formula	space group	method	remark	total magnetic moment [μB per formula unit]
BaMgSb2	I4/mmm	r²SCAN+rVV10	-	0.00
Th2Ni2Hg	P4/mbm	r²SCAN	-	0.00
LaSnSbO6	P312	HSE	-	0.00
GdOI	P4/nmm	r²SCAN+rVV10	-	0.00
Sr2HfS4	Pbca	r²SCAN+rVV10	-	0.00
Cd4Te2SeS	I-4	r²SCAN	-	0.00
CrB-type HfNi	-	r²SCAN	-	0.00
Lu2BiO4I	Cmcm	GGA-PBE	-	0.00
Sr3WP4	I-43m	GGA-PBE	-	0.00
perovskite potassium magnesium hydride	-	r²SCAN	-	0.00
Cr6GaSi	Pm-3	r²SCAN	-	0.00
cubic perovskite BaNbO3	Pm-3m	r²SCAN+rVV10	-	0.00
VSeTe	P-3m1	r²SCAN+rVV10	another spin order may be lower	0.94
SmRuGe	P4/nmm	GGA-PBEsol	other calculations of this phase find no net moment	6.00
Hg2AsCl2	C2/m	r²SCAN+rVV10	-	0.00
Cs2PbBr4Cl2	I4/mmm	r²SCAN+rVV10	-	0.00